* K3Au2 in #71: r2SCAN unscreened Drude plasma energy 2.74 eV, lowest bare plasma energy over all polarisations 2.36 eV, energy of the lowest plasmon mode 6.53 eV, solar-weighted absorptance of an optically thick sample 66 %, width of the hyperbolic region 0.00 eV
* NpO2(IO3)2 in #14: HSE06 maximum magnitude of the atomic-sphere moment μ(Np) 0.80 μB
* Pd2Ge in #62: r2SCAN real part of the dielectric function at 633 nm 0.47, ε″(633 nm) 22
* Hg2MgSSe2 in #164: LDA volume 20.7 Å³/atom
* MgInAlS4 in #82: r²SCAN+D4 volume 23.7 Å³/atom
* antiperovskite Nd3InN: r2SCAN temperature coefficient of resistivity at 300 K 0.37 % per K, specific electrical resistance at 77 K 5.2 uOhm cm, 8 nm wire resistivity at 300 K along the best of three axes 54 uOhm cm, current-weighted average electron MFP ⟨ℓ⟩ at 300 K 8.7 nm, Drude scattering time τ at 300 K 15 fs, κel at 300 K from the Wiedemann–Franz relation 24 W/mK
* Zr2Se2S in #12: r2SCAN volume-normalised absorption cross-section of a small spherical particle in water over 400–700 nm 21 μm²/μm³, volume-normalised absorption cross-section of a small spherical particle in water over 700–1350 nm 14 μm²/μm³
* Mg3SbN in #221: r2SCAN band gap pressure coefficient 24.0 meV/GPa, calculated slope of Eg versus the natural logarithm of volume -2.07 eV, calculated slope of the minimum direct gap vs. ln(V/V0) 0.75 eV, bulk modulus −V(∂P/∂V) 86.1 GPa